Computed values

Formula	Space group	Functional	net magnetisation per formula unit [μ_B]
orthorhombic TiSi$_{2}$S$_{4}$Cl$_{3}$	Imma	r2SCAN+rVV10	0.00